Computed values

When olivine-type Ca$_2$SnS$_4$ is calculated with r2SCAN+rVV10, the hole mass (along a) is 1.0 m_e, the hole mass (along b) is 1.2 m_e and the hole mass (along c) is 2.4 m_e.

We ran r2SCAN+rVV10 on K4CdP2 (R-3m) and found that its hole mass (in the ab plane) is 2.7 m_e and its hole mass (along c) is 14 m_e.

We ran r2SCAN on Sr$_2$CuWO$_6$ (C2/m) and found that its hole mass (at 3° from the normal to the bc plane) is 0.97 m_e, its hole mass (along b) is 6.2 m_e and its hole mass (at 3° from c) is 6.5 m_e.

We ran r2SCAN on Ge$_3$Si$_2$O(PO$_4$)$_6$ (P-31c) and found that its hole mass (in the ab plane) is 13 m_e and its hole mass (along c) is 3.1 m_e.

When Ca(H$_2$PO$_4$)$_2$·H$_2$O (P-1) is calculated with r2SCAN+rVV10, the hole mass (at 12° from the normal to the bc plane) is 4.6 m_e, the hole mass (at 28° from [01−1]) is 15 m_e and the hole mass (at 13° from [011]) is 22 m_e.

When CuMn2Ti3(PO4)6 (P1) is calculated with r2SCAN+U, the hole mass (at 13° from the normal to the bc plane) is 26 m_e.

We ran r2SCAN on beta′-Gd$_2$Mo$_3$O$_{12}$ and found that its hole mass (along b) is 38 m_e.

When Cs5GeP3 (Pnma) is calculated with r2SCAN+rVV10, the hole mass (along b) is 1.9 m_e, the hole mass (along a) is 3.6 m_e and the hole mass (along c) is 7.4 m_e.